DFT results

r2SCAN+rVV10 run on VNb2Se6 [P-1, no. 2] finished: free-carrier plasma frequency = 0.80 eV, r.m.s. Fermi speed = 1.55 ×10⁵ m/s, ρ0λ product = 147 ×10⁻¹⁶ Ω m², ωp,min = 0.31 eV, largest intraband plasma frequency = 1.23 eV, resistivity–mean free path product along the best axis = 70.3 ×10⁻¹⁶ Ω m²
r2SCAN run on Pd2RuY8 [C2/m, no. 12] finished: free-carrier plasma frequency = 2.33 eV, r.m.s. Fermi speed = 2.39 ×10⁵ m/s, ρ0λ product = 22.9 ×10⁻¹⁶ Ω m², ωp,min = 1.88 eV, largest intraband plasma frequency = 2.87 eV, resistivity–mean free path product along the best axis = 15.3 ×10⁻¹⁶ Ω m²
r2SCAN run on Rh3Sc5 [P6_3/mcm, no. 193] finished: free-carrier plasma frequency = 2.30 eV, r.m.s. Fermi speed = 1.95 ×10⁵ m/s, ρ0λ product = 20.6 ×10⁻¹⁶ Ω m², ωp,min = 2.12 eV, largest intraband plasma frequency = 2.61 eV, resistivity–mean free path product along the best axis = 15.1 ×10⁻¹⁶ Ω m²
r2SCAN run on AlIrFeNb [F-43m, no. 216] finished: free-carrier plasma frequency = 2.57 eV, r.m.s. Fermi speed = 3.52 ×10⁵ m/s, ρ0λ product = 27.1 ×10⁻¹⁶ Ω m²
r2SCAN run on RhAu3Zn6 [P21/m] finished: free-carrier plasma frequency = 5.55 eV, r.m.s. Fermi speed = 8.20 ×10⁵ m/s, ρ0λ product = 14.1 ×10⁻¹⁶ Ω m², ωp,min = 4.53 eV, largest intraband plasma frequency = 6.15 eV, resistivity–mean free path product along the best axis = 12.2 ×10⁻¹⁶ Ω m²
r2SCAN+rVV10 run on Y6AuBr10 [P-1] finished: free-carrier plasma frequency = 1.59 eV, r.m.s. Fermi speed = 3.06 ×10⁵ m/s, ρ0λ product = 61.3 ×10⁻¹⁶ Ω m², ωp,min = 1.19 eV, largest intraband plasma frequency = 1.89 eV, resistivity–mean free path product along the best axis = 45.6 ×10⁻¹⁶ Ω m²
r2SCAN run on ZnNi2Ca2 [Immm, no. 71] finished: free-carrier plasma frequency = 4.60 eV, r.m.s. Fermi speed = 5.45 ×10⁵ m/s, ρ0λ product = 13.3 ×10⁻¹⁶ Ω m², ωp,min = 3.97 eV, largest intraband plasma frequency = 5.25 eV, resistivity–mean free path product along the best axis = 10.3 ×10⁻¹⁶ Ω m²
r2SCAN run on Ce3PdPt2Sn3 [P-62m] finished: free-carrier plasma frequency = 2.21 eV, r.m.s. Fermi speed = 3.21 ×10⁵ m/s, ρ0λ product = 35.2 ×10⁻¹⁶ Ω m², ωp,min = 1.79 eV, largest intraband plasma frequency = 2.87 eV, resistivity–mean free path product along the best axis = 20.4 ×10⁻¹⁶ Ω m²
r2SCAN run on InBa5 [P4/mmm, no. 123] finished: free-carrier plasma frequency = 1.63 eV, r.m.s. Fermi speed = 3.82 ×10⁵ m/s, ρ0λ product = 82.3 ×10⁻¹⁶ Ω m², ωp,min = 0.07 eV, largest intraband plasma frequency = 1.99 eV, resistivity–mean free path product along the best axis = 55.0 ×10⁻¹⁶ Ω m²
r2SCAN run on AlTa3C2 MAX phase finished: free-carrier plasma frequency = 1.74 eV, r.m.s. Fermi speed = 4.83 ×10⁵ m/s, ρ0λ product = 79.8 ×10⁻¹⁶ Ω m², ωp,min = 1.57 eV, largest intraband plasma frequency = 1.83 eV, resistivity–mean free path product along the best axis = 74.2 ×10⁻¹⁶ Ω m²
r2SCAN run on Mg2Au3Al2 [C2/m] finished: free-carrier plasma frequency = 6.93 eV, r.m.s. Fermi speed = 10.2 ×10⁵ m/s, ρ0λ product = 11.0 ×10⁻¹⁶ Ω m², ωp,min = 6.80 eV, largest intraband plasma frequency = 7.19 eV, resistivity–mean free path product along the best axis = 10.2 ×10⁻¹⁶ Ω m²
r2SCAN run on CuFe4Ti5 [P4/mmm, no. 123] finished: free-carrier plasma frequency = 3.58 eV, r.m.s. Fermi speed = 3.40 ×10⁵ m/s, ρ0λ product = 14.7 ×10⁻¹⁶ Ω m², ωp,min = 2.95 eV, largest intraband plasma frequency = 3.86 eV, resistivity–mean free path product along the best axis = 12.4 ×10⁻¹⁶ Ω m²
r2SCAN run on Rh6SrSbAs3 [P-6m2, no. 187] finished: free-carrier plasma frequency = 2.84 eV, r.m.s. Fermi speed = 3.20 ×10⁵ m/s, ρ0λ product = 21.1 ×10⁻¹⁶ Ω m², ωp,min = 2.79 eV, largest intraband plasma frequency = 2.94 eV, resistivity–mean free path product along the best axis = 19.6 ×10⁻¹⁶ Ω m²
r2SCAN run on AlZnCu2La [I-4m2, no. 119] finished: free-carrier plasma frequency = 4.96 eV, r.m.s. Fermi speed = 4.52 ×10⁵ m/s, ρ0λ product = 10.0 ×10⁻¹⁶ Ω m², ωp,min = 4.11 eV, largest intraband plasma frequency = 5.34 eV, resistivity–mean free path product along the best axis = 8.63 ×10⁻¹⁶ Ω m²
r2SCAN run on Ag2La2Sr [P4/mbm, no. 127] finished: free-carrier plasma frequency = 2.63 eV, r.m.s. Fermi speed = 2.58 ×10⁵ m/s, ρ0λ product = 20.0 ×10⁻¹⁶ Ω m², ωp,min = 2.57 eV, largest intraband plasma frequency = 2.73 eV, resistivity–mean free path product along the best axis = 17.6 ×10⁻¹⁶ Ω m²
r2SCAN run on NiNb2Si2 [Immm, no. 71] finished: free-carrier plasma frequency = 2.60 eV, r.m.s. Fermi speed = 3.89 ×10⁵ m/s, ρ0λ product = 29.8 ×10⁻¹⁶ Ω m², ωp,min = 2.29 eV, largest intraband plasma frequency = 3.09 eV, resistivity–mean free path product along the best axis = 21.0 ×10⁻¹⁶ Ω m²
r2SCAN run on In4NbMg2 [I4/mmm, no. 139] finished: free-carrier plasma frequency = 4.79 eV, r.m.s. Fermi speed = 6.60 ×10⁵ m/s, ρ0λ product = 15.2 ×10⁻¹⁶ Ω m², ωp,min = 4.19 eV, largest intraband plasma frequency = 5.06 eV, resistivity–mean free path product along the best axis = 14.1 ×10⁻¹⁶ Ω m²
r2SCAN+rVV10 run on Bi5Ba8S [I-4, no. 82] finished: free-carrier plasma frequency = 1.32 eV, r.m.s. Fermi speed = 2.08 ×10⁵ m/s, ρ0λ product = 64.1 ×10⁻¹⁶ Ω m², ωp,min = 1.32 eV, largest intraband plasma frequency = 1.33 eV, resistivity–mean free path product along the best axis = 63.8 ×10⁻¹⁶ Ω m²
r2SCAN run on Ag5Eu [P6/mmm, no. 191] finished: free-carrier plasma frequency = 5.73 eV, r.m.s. Fermi speed = 7.39 ×10⁵ m/s, ρ0λ product = 12.6 ×10⁻¹⁶ Ω m², ωp,min = 4.75 eV, largest intraband plasma frequency = 7.30 eV, resistivity–mean free path product along the best axis = 8.56 ×10⁻¹⁶ Ω m²
r2SCAN run on In2RhMg6 [P-62m, no. 189] finished: free-carrier plasma frequency = 4.77 eV, r.m.s. Fermi speed = 8.02 ×10⁵ m/s, ρ0λ product = 18.6 ×10⁻¹⁶ Ω m², ωp,min = 4.57 eV, largest intraband plasma frequency = 5.14 eV, resistivity–mean free path product along the best axis = 16.6 ×10⁻¹⁶ Ω m²
r2SCAN run on PdCa3N [Pmma, no. 51] finished: free-carrier plasma frequency = 2.71 eV, r.m.s. Fermi speed = 4.72 ×10⁵ m/s, ρ0λ product = 34.1 ×10⁻¹⁶ Ω m², ωp,min = 1.56 eV, largest intraband plasma frequency = 3.23 eV, resistivity–mean free path product along the best axis = 22.9 ×10⁻¹⁶ Ω m²
r2SCAN+rVV10 run on Ce3CaK4S8 [R-3m, no. 166] finished: free-carrier plasma frequency = 0.12 eV, r.m.s. Fermi speed = 0.10 ×10⁵ m/s, ρ0λ product = 488 ×10⁻¹⁶ Ω m², ωp,min = 0.02 eV, largest intraband plasma frequency = 0.14 eV, resistivity–mean free path product along the best axis = 335 ×10⁻¹⁶ Ω m²
r2SCAN run on Sc2Mn3Ru [P63/mmc] finished: free-carrier plasma frequency = 1.70 eV, r.m.s. Fermi speed = 1.73 ×10⁵ m/s, ρ0λ product = 31.6 ×10⁻¹⁶ Ω m², ωp,min = 1.69 eV, largest intraband plasma frequency = 1.70 eV, resistivity–mean free path product along the best axis = 30.7 ×10⁻¹⁶ Ω m²
r2SCAN run on TaVB [Pnma] finished: free-carrier plasma frequency = 3.45 eV, r.m.s. Fermi speed = 3.12 ×10⁵ m/s, ρ0λ product = 14.0 ×10⁻¹⁶ Ω m², ωp,min = 2.81 eV, largest intraband plasma frequency = 4.33 eV, resistivity–mean free path product along the best axis = 8.89 ×10⁻¹⁶ Ω m²
r2SCAN run on Au2YLa [P4/mmm, no. 123] finished: free-carrier plasma frequency = 4.70 eV, r.m.s. Fermi speed = 5.67 ×10⁵ m/s, ρ0λ product = 13.6 ×10⁻¹⁶ Ω m², ωp,min = 3.46 eV, largest intraband plasma frequency = 5.21 eV, resistivity–mean free path product along the best axis = 11.4 ×10⁻¹⁶ Ω m²
r2SCAN run on Sn12ScCa3 [P4/mmm, no. 123] finished: free-carrier plasma frequency = 4.57 eV, r.m.s. Fermi speed = 7.65 ×10⁵ m/s, ρ0λ product = 19.5 ×10⁻¹⁶ Ω m², ωp,min = 4.33 eV, largest intraband plasma frequency = 4.68 eV, resistivity–mean free path product along the best axis = 18.7 ×10⁻¹⁶ Ω m²
r2SCAN run on NdCoGe3 [I4mm] finished: free-carrier plasma frequency = 3.48 eV, r.m.s. Fermi speed = 4.98 ×10⁵ m/s, ρ0λ product = 21.3 ×10⁻¹⁶ Ω m², ωp,min = 3.43 eV, largest intraband plasma frequency = 3.50 eV, resistivity–mean free path product along the best axis = 19.3 ×10⁻¹⁶ Ω m²
r2SCAN+rVV10 run on Ba3BiO [Pm-3m] finished: free-carrier plasma frequency = 3.41 eV, r.m.s. Fermi speed = 5.10 ×10⁵ m/s, ρ0λ product = 22.2 ×10⁻¹⁶ Ω m²
r2SCAN run on Rh4Sc5La [P4/mmm, no. 123] finished: free-carrier plasma frequency = 3.81 eV, r.m.s. Fermi speed = 4.71 ×10⁵ m/s, ρ0λ product = 16.9 ×10⁻¹⁶ Ω m², ωp,min = 1.60 eV, largest intraband plasma frequency = 4.52 eV, resistivity–mean free path product along the best axis = 12.2 ×10⁻¹⁶ Ω m²
r2SCAN run on GaAu5Pd6 [Immm, no. 71] finished: free-carrier plasma frequency = 5.39 eV, r.m.s. Fermi speed = 8.40 ×10⁵ m/s, ρ0λ product = 14.7 ×10⁻¹⁶ Ω m², ωp,min = 5.32 eV, largest intraband plasma frequency = 5.47 eV, resistivity–mean free path product along the best axis = 14.0 ×10⁻¹⁶ Ω m²
r2SCAN run on Ga4Cr [Im-3m, no. 229] finished: free-carrier plasma frequency = 1.48 eV, r.m.s. Fermi speed = 4.36 ×10⁵ m/s, ρ0λ product = 110 ×10⁻¹⁶ Ω m²
r2SCAN run on HfNb4Mn5 [P4/mmm] finished: free-carrier plasma frequency = 4.51 eV, r.m.s. Fermi speed = 5.97 ×10⁵ m/s, ρ0λ product = 15.6 ×10⁻¹⁶ Ω m², ωp,min = 4.02 eV, largest intraband plasma frequency = 4.74 eV, resistivity–mean free path product along the best axis = 14.6 ×10⁻¹⁶ Ω m²